Computed values

* TlInSeS (R3m): r²SCAN+rVV10 formation energy -0.67 eV per atom
* alpha-Mg2C3, (100) slab, film thickness 15.8 Å: PBEsol+D3(BJ) theoretical band gap 1.44 eV
* KSnF3 (P2_1/m): PBEsol theoretical band gap 3.51 eV
* Fe8Si (R-3), (01-12) slab: r2SCAN surface energy 2.50 J/m²
* BaSr2S3 (P-3m1), electron carriers: HSE06 + SOC highest power factor over relaxation time (300 K) 10 ×10¹⁰ W/(m K² s), highest power factor over relaxation time (600 K) 28 ×10¹⁰ W/(m K² s), highest power factor over relaxation time (900 K) 49 ×10¹⁰ W/(m K² s)
* bikitaite (LiAlSi2O6·H2O) (P1): r²SCAN shifted to the HSE06 gap refractive index at long wavelengths 1.50, electronic permittivity 2.25, refractive index at 589 nm 1.51, birefringence at long wavelengths 0.016, birefringence at 589 nm 0.016, Abbe number 84; vs expt.: LiAlSi2O6(H2O) (bikitaite, P21/m): refractive index = 1.523 (at 589 nm, greatest principal value)
* Nb3Au2/O-terminated diamond(001) contact: r2SCAN interface energy -4.07 J/m²
* Rb2HfBr4Cl2 (C2/m): r²SCAN+rVV10 nearest neighbours (Hf–Cl) 2.44 Å, nearest neighbours (Hf–Br) 2.62 Å, nearest neighbours (Rb–Cl) 3.40 Å
* K2CaSnS4 (I-42m): r²SCAN+rVV10 shifted to the HSE06 gap refractive index at 589 nm (across c) 2.18, refractive index at 589 nm (along c) 2.27
* SrLaIr2Ga2 (P-3m1): r2SCAN shear modulus 14.3 GPa, Young's modulus 40.7 GPa, Poisson ratio 0.42, density 9.03 g/cm³, hydrostatic bulk modulus 75.3 GPa, universal anisotropy index 4.3
* Ba2CuAu4Ga3 (P-4m2): r2SCAN reflectance (450 nm) 59 %, reflectance (550 nm) 64 %, reflectance (633 nm) 64 %, reflectance (650 nm) 63 %
* Ba3Rh2ZrO9 (P6_3/mmc): r2SCAN bulk modulus 142 GPa
* KOCN (R3m): r2SCAN formation energy -1.07 eV per atom
* Ni8Ir (I4/mmm): r2SCAN states at the Fermi level per eV per atom of its element (Ni 3d) 0.97, states at the Fermi level per eV per atom of its element (Ir 5d) 0.69
* Hf3ZrN (Pm-3m): MACE-MPA-0 (machine-learned potential) lowest optical phonon at the zone centre (negative if imaginary) 68.12 cm⁻¹
* glassy Si–Ba–B–Al–O–N (21.8 at.% Si, 6.9 at.% Ba, 5.7 at.% B, 3.8 at.% Al, 55.6 at.% O and 6.2 at.% N): r2SCAN (remark: a learned potential made the glass) static dielectric constant 6.899
* ZnGa2SeS3 (Cm): PBEsol static dielectric constant 9.9
* PtPdAgIn (Pmmm): HSE06 (remark: doubtful: it includes the strain energy of another functional's geometry) formation energy -0.49 eV per atom
* Cu2In (Cmcm), +1.5% biaxial strain in the (001) plane, other dimensions held: r2SCAN lowest optical phonon at the zone centre (negative if imaginary) 66.15 cm⁻¹
* Se0.75Fe0.25O2 (P42/mbc), random alloy: r²SCAN+rVV10 (remark: The cell didn't keep the structure that is given, since its atoms moved up to 1.6 Å from their sites, the atoms of one kind of site moved 0.96 Å together and it was strained by 8%, so its values are those of a distorted form) formation energy -0.82 eV per atom
* MgBeZn2Te4 (R3m), (10-10) in-plane biaxial strain of -1.6%: MACE-MPA-0 (machine-learned potential) volume 28.7 Å³ per atom
* Ni3(O2)4 (R-3), (11-20) surface, ending in O over Ni2O2 and, on the other side, ending in O over NiO2: r2SCAN mean surface energy 1.30 J/m², mean tensile surface stress averaged over directions 0.6 N/m
* Sb2AsTe (R-3m): r²SCAN+rVV10 absorption of a small sphere in water (400 to 700 nm) 4.3 μm²/μm³, absorption of a small sphere in water (700 to 1350 nm) 0.82 μm²/μm³
* MgBeGe2As4 (I-4): HSE06 formation energy -0.26 eV per atom
* RbKMg2Sb2 (P4mm): vdW-DF-cx formation energy -0.67 eV per atom
* IrSnTe4 (P2/m), P2/m order with 67% unlike pairs: HISS density of states within about 0.4 eV of the Fermi level 0.295 states/eV per atom
* FrKH4 (P1): r²SCAN + SOC valence spin splitting 49 meV, conduction spin splitting 17 meV
* YBiSe3 (P2_1/m), electron carriers: r²SCAN + SOC (remark: The undoped crystal's own electrons and holes change the coefficient by 10 μV/K or more up to 10¹⁸ per cm³ at 900 K, and the second set's often at heavier doping and lower temperature too. Those values hang on the gap, and on giving electrons and holes the same relaxation time. r2SCAN usually makes a gap too narrow. HSE06 gives these bands a gap of 1.04 eV) Seebeck coefficient at 900 K (doping 1e+18 per cm³) -409 μV/K, Seebeck coefficient at 900 K (doping 1e+19 per cm³) -395 μV/K, Seebeck coefficient at 900 K (doping 1e+20 per cm³) -211 μV/K, Seebeck coefficient at 900 K (doping 1e+21 per cm³) -58 μV/K
* YIrCu4 (F-43m): r2SCAN colour CIELAB (L*) 81, colour CIELAB (a*) -6, colour CIELAB (b*) -2, colour CIELAB (C*) 7
* C12H12N4NiO4 (Fddd): r²SCAN+rVV10 elastic constant (C44) 3.5 GPa, elastic constant (C55) 1.2 GPa, elastic constant (C66) 1.0 GPa
* GeSb2Se4 (R-3m): r²SCAN+rVV10 shear modulus 26.1 GPa, Young's modulus 64.3 GPa, Poisson ratio 0.23, density 5.85 g/cm³, hydrostatic bulk modulus 37.3 GPa, universal anisotropy index 1.2
* PbCo2F8 (I-42m): r²SCAN+U shifted to the HSE06 gap refractive index at long wavelengths 1.76, electronic permittivity 3.11, refractive index at 589 nm 1.82, birefringence at long wavelengths 0.039, birefringence at 589 nm 0.048, Abbe number 17